When sodium yttrium silver iodide (Na2YAgI6) (R3, rhombohedral) is calculated with WC, the unit cell volume (hexagonal axes) is 1140 Å³ and the number of atoms in the cell is 30.

When lead cadmium selenide (Pb3CdSe4) (R-3m, rhombohedral) is calculated with r2SCAN, the unit cell volume (hexagonal axes, Z = 3) is 665.2 Å³.

We ran r2SCAN on NbNi4IrCuTe2 (I-4m2, tetragonal) and found that its unit cell volume (Z = 2) is 300.4 Å³.

When the La-Pd-Al compound La3Pd4Al4 (Immm, orthorhombic) is calculated with r2SCAN, the unit cell volume is 455.0 Å³ and the number of formula units Z is 2.

We ran r²SCAN+rVV10 on rubidium gallium arsenide (Rb6GaAs3) (P2_1/m, monoclinic) and found that its unit cell volume is 674.2 Å³ and its number of atoms in the cell is 20.

We ran PBE on Mg3SnGe2Si2N8 (P1, triclinic) and found that its unit cell volume is 194.7 Å³ and its number of atoms in the cell is 16.

We ran HSEsol on KSrBiMoO6 (Pna2_1, orthorhombic) and found that its unit cell volume is 735.6 Å³, its number of formula units Z is 4 and its volume per atom is 18.39 Å³.

When the Cu-Be compound CuBe3 (P6_3/mmc, hexagonal) is calculated with r2SCAN, the unit cell volume is 70.40 Å³ and the number of formula units Z is 2.

When rubidium calcium hydride (Rb2CaH4) (I4/mmm, tetragonal) is calculated with r2SCAN, the unit cell volume is 296.8 Å³ and the number of atoms in the cell is 14.

We ran r2SCAN on HfTi3As2P2 (P3m1) and found that its unit cell volume is 135.0 Å³, its number of atoms in the cell is 8 and its volume per atom is 16.87 Å³.

We ran r²SCAN+D3(BJ)-ATM on potassium lithium titanium selenide (K2Li2TiSe4) (C222, orthorhombic) and found that its unit cell volume (18 atoms) is 474.0 Å³.

When Sr2LaPt (P4/nmm) is calculated with r2SCAN, the unit cell volume (8 atoms) is 332.2 Å³.